Calculations on MgRhSi (space group P4/nmm, tetragonal) with DFT-r2SCAN yield an unscreened intraband plasma energy of 4.90 eV, a smallest eigenvalue of the unscreened plasma frequency tensor of 4.75 eV, a lowest plasmon energy of 18.05 eV, a localized surface plasmon resonance quality factor −ε_1/ε_2 at 633 nm of 0.11, a total solar absorptance of an opaque surface of 45 % and a T_lum (film thickness 10 nm) of 32 %. With DFT-r2SCAN, we obtain for Ag2AuGa (space group P4/mmm, tetragonal) an unscreened intraband plasma energy of 8.25 eV, a smallest eigenvalue of the unscreened plasma frequency tensor of 7.87 eV, a localized surface plasmon resonance quality factor −ε_1/ε_2 at 633 nm of 1.8, a total solar absorptance of an opaque surface of 19 %, a T_lum (film thickness 10 nm) of 32 % and a bandwidth of hyperbolic dispersion of 0.00 eV. Calculations on Y6Ru5Pt (space group Immm) with DFT-r2SCAN yield an unscreened intraband plasma energy of 5.67 eV, a smallest eigenvalue of the unscreened plasma frequency tensor of 5.23 eV, a lowest plasmon energy of 11.45 eV, a localized surface plasmon resonance quality factor −ε_1/ε_2 at 633 nm of 0.34, a total solar absorptance of an opaque surface of 40 % and a T_lum (film thickness 10 nm) of 40 %. With DFT-r2SCAN, we obtain for Nb4GaB (space group P4/mcc) an unscreened intraband plasma energy of 3.48 eV, a smallest eigenvalue of the unscreened plasma frequency tensor of 3.03 eV, a lowest plasmon energy of 20.31 eV, a total solar absorptance of an opaque surface of 41 %, a T_lum (film thickness 10 nm) of 16 % and a bandwidth of hyperbolic dispersion of 0.00 eV. With DFT-r2SCAN, we obtain for La3PdCu2In3 (space group P-62m, hexagonal) an unscreened intraband plasma energy of 2.99 eV, a smallest eigenvalue of the unscreened plasma frequency tensor of 2.34 eV, a lowest plasmon energy of 11.83 eV, a total solar absorptance of an opaque surface of 43 %, a T_lum (film thickness 10 nm) of 21 % and a bandwidth of hyperbolic dispersion of 0.00 eV. With DFT-r2SCAN, we obtain for La3Ga4Al7 (space group C2/m, monoclinic) an unscreened intraband plasma energy of 3.63 eV, a smallest eigenvalue of the unscreened plasma frequency tensor of 3.31 eV, a lowest plasmon energy of 13.71 eV, a localized surface plasmon resonance quality factor −ε_1/ε_2 at 633 nm of 0.26, a total solar absorptance of an opaque surface of 33 % and a T_lum (film thickness 10 nm) of 16 %. With DFT-r2SCAN, we obtain for Hf2Au2Zn15 (space group R-3m) an unscreened intraband plasma energy of 4.10 eV, a lowest plasmon energy of 13.03 eV, a total solar absorptance of an opaque surface of 39 %, a T_lum (film thickness 10 nm) of 20 %, a bandwidth of hyperbolic dispersion of 0.00 eV and an average interband ε₂ between 800 and 2500 nm of 45. Calculations on Ca2Pd4InAs3 (space group P-4m2, tetragonal) with DFT-r2SCAN yield an unscreened intraband plasma energy of 4.15 eV, a smallest eigenvalue of the unscreened plasma frequency tensor of 3.80 eV, a lowest plasmon energy of 13.61 eV, a localized surface plasmon resonance quality factor −ε_1/ε_2 at 633 nm of 0.70, a total solar absorptance of an opaque surface of 41 % and a T_lum (film thickness 10 nm) of 48 %. With r²SCAN+rVV10, we obtain for BaLa3Te4 (space group Cmmm, orthorhombic) an unscreened intraband plasma energy of 3.84 eV, a smallest eigenvalue of the unscreened plasma frequency tensor of 3.71 eV, a lowest plasmon energy of 9.91 eV, a total solar absorptance of an opaque surface of 59 %, a T_lum (film thickness 10 nm) of 82 % and a bandwidth of hyperbolic dispersion of 0.00 eV. Calculations on CaCu3Zn2 (space group P6/mmm) with DFT-r2SCAN yield an unscreened intraband plasma energy of 7.00 eV, a smallest eigenvalue of the unscreened plasma frequency tensor of 5.97 eV, a lowest plasmon energy of 11.67 eV, a localized surface plasmon resonance quality factor −ε_1/ε_2 at 633 nm of 2.4, a total solar absorptance of an opaque surface of 22 % and a T_lum (film thickness 10 nm) of 48 %. Calculations on SmRuGe (space group Pnma) with DFT-r2SCAN yield an unscreened intraband plasma energy of 2.77 eV, a smallest eigenvalue of the unscreened plasma frequency tensor of 1.90 eV, a lowest plasmon energy of 16.41 eV, a total solar absorptance of an opaque surface of 49 %, a T_lum (film thickness 10 nm) of 29 % and a bandwidth of hyperbolic dispersion of 0.00 eV. Calculations on CaRhZn (space group Imma, orthorhombic) with DFT-r2SCAN yield an unscreened intraband plasma energy of 3.86 eV, a smallest eigenvalue of the unscreened plasma frequency tensor of 3.06 eV, a lowest plasmon energy of 11.04 eV, a localized surface plasmon resonance quality factor −ε_1/ε_2 at 633 nm of 0.42, a total solar absorptance of an opaque surface of 39 % and a T_lum (film thickness 10 nm) of 31 %.